Simulation summary

Crystal	Space group	System	measured	Method	Computed band gap [eV]
rutile-type chromium dioxide	-	-	-	HSEsol	0.0
KYW2O8	C2/c	-	band gap = 4.3 eV (single crystal)	r2SCAN meta-GGA	4.1
GaSiO3	No. 162	-	-	HSE06 hybrid DFT	5.4
ScHfTaO6 (scandium hafnium tantalum oxide)	No. 102	-	-	HSE06 hybrid DFT	5.1
chalcopyrite ZGP	-	-	band gap = 2.2 eV	HSE06 hybrid DFT	1.9
Pt2NiCu9 intermetallic	No. 65	ε_biax = +3% in the (001) plane	-	HSE06 hybrid DFT	0.0
Ti4GeC2Se	No. 187	-	-	r2SCAN meta-GGA	0.0
Mg2Cd2STe3(010) slab	No. 8	thickness t = 4.4 Å	-	HSE06 hybrid DFT	3.3
2H-tungsten diselenide	No. 194	using the r2SCAN-rVV10 relaxed structure	band gap = 1.2 eV (n-type)	PBE0	2.1
Sc2CoSi2 (scandium cobalt silicide)	No. 12	-	-	r2SCAN meta-GGA	0.0
NaSrP (sodium strontium phosphide)	No. 189	-	-	HSE06 hybrid DFT	2.0
InBi (indium bismuthide)	No. 129	under uniaxial strain of +2% in the [110] direction	-	DFT-LDA	0.0
SrCe2Se4 (strontium cerium selenide)	No. 122	-	-	r2SCAN+rVV10	1.0
Cs3Ba2US6	C2/m	-	-	HSE06 hybrid DFT	2.8
HfRu4Zn2Ge (hafnium ruthenium zinc germanide)	No. 123	-	-	LDA (VWN)	0.0
Ba4Bi2O (barium bismuth oxide)	No. 107	-	-	HSE06 hybrid DFT	1.1